DFT results

1. ZrIr2SiGe in I4mm: vdW-DF-C09 (remark: doubtful: it includes the strain energy of another functional's geometry) formation energy -0.69 eV atom⁻¹
2. La2RhSi2 in C2/m: r2SCAN (remark: metallic, and in good metals electrons carry most of the heat) ratio of bulk to shear moduli (K/G) 2.82, compressional wave velocity 4.32 km/s, sound velocity vT (shear mode) 2.12 km/s, Debye-averaged speed of sound 2.38 km/s, Debye temperature θD 248 K, amorphous limit of the lattice thermal conductivity 0.58 W/(m K)